Computed values

Within revPBE, zinc-blende CdS is found to have a unit cell volume of 214.3 Å³ and a number of formula units Z of 4.

Within r2SCAN+U, CrOsO4 (Cmmm) is found to have a unit cell volume (12 atoms) of 123.7 Å³.

RbNb3O2N4 (C2/m) was studied in r2SCAN+rVV10, where its unit cell volume (40 atoms) equals 608.8 Å³.

Ti3O5 (C2/m) was studied in r2SCAN+U, where its unit cell volume equals 359.7 Å³, its number of formula units Z equals 4 and its volume per atom equals 11.24 Å³.

Within GGA-PBEsol, HgBa2CoO4 (P4/mmm) is found to have a unit cell volume of 140.1 Å³ and a number of atoms in the cell of 8.

Ca4Rh3C5 (C2/m) was studied in r²SCAN, where its unit cell volume equals 405.6 Å³ and its number of formula units Z equals 2.

Within MACE-MPA-0 (machine-learned potential), Ir3RhCo6 (P3m1) is found to have a unit cell volume of 126.1 Å³ and a number of formula units Z of 1.

Within PBE+D3(BJ), 1T-SnSe2 (P-3m1) is found to have a unit cell volume (3 atoms) of 76.70 Å³.

Within PET-OMat-S (machine-learned potential), In6AlP2As5 (Cm) is found to have a unit cell volume of 777.1 Å³ and a number of formula units Z of 2.

TaWN2 (Pmm2) was studied in GGA-PBE, where its unit cell volume equals 127.4 Å³ and its number of formula units Z equals 3.

Ta3Cr8Si8 (Pnma) was studied in r²SCAN, where its unit cell volume (76 atoms) equals 1002 Å³.

In4SbAs3 (Pm-3m) was studied in SCAN+rVV10, where its unit cell volume equals 191.7 Å³, its number of formula units Z equals 1 and its volume per atom equals 23.96 Å³.

Pb3CdS4 (Imm2) was studied in PET-MAD-S 1.6 (machine-learned potential), where its unit cell volume (16 atoms) equals 413.7 Å³.

Tl3VO4 (Imm2) was studied in GGA-PBEsol, where its unit cell volume (Z = 2) equals 306.2 Å³.

Within GGA-PBE, Li2Ag3F6 (C2/m) is found to have a unit cell volume of 283.7 Å³ and a number of atoms in the cell of 22.

Within GGA-PBE, CGeSi6 (P3m1) is found to have a unit cell volume of 146.2 Å³, a number of formula units Z of 1 and a volume per atom of 18.27 Å³.

Within MACE-MPA-0+D3(BJ) (machine-learned potential), NaAgAl2S2Te2 (C2) is found to have a unit cell volume of 403.8 Å³ and a number of formula units Z of 2.

Within GGA-PBE, ordered Ga1.5Al0.5O3 (R3) is found to have a unit cell volume (hexagonal axes) of 292.5 Å³ and a number of atoms in the cell of 30.

Within r²SCAN, VRu3Si2 (P-3m1) is found to have a unit cell volume of 75.96 Å³ and a number of atoms in the cell of 6.

Within GGA-PBEsol, CuSe (I4/m) is found to have a unit cell volume (16 atoms) of 319.2 Å³.

Within GGA-PBEsol, PtAu4Cu3 (Pmmm) is found to have a unit cell volume (8 atoms) of 118.0 Å³.

Mg7ZnO8 (R-3m) was studied in r²SCAN, where its unit cell volume (hexagonal axes) equals 446.3 Å³ and its number of formula units Z equals 3.

Na2In2B2P4O16(OH)2 (P21/c) was studied in r²SCAN, where its unit cell volume (Z = 2) equals 669.0 Å³.

Na2LiSb (P63/mmc) was studied in vdW-DF3-opt1, where its unit cell volume (8 atoms) equals 201.6 Å³.